Simulation summary

crystal & space group & system & theory & result \\
\hline
Ti2TaNbO8 & P1 & - & HSE06, on the structure from r2SCAN+U & electronic permittivity 5.15 \\
ScCuSi & P-62m & (20-21) facet & r2SCAN & surface energy 1.67 J/m² \\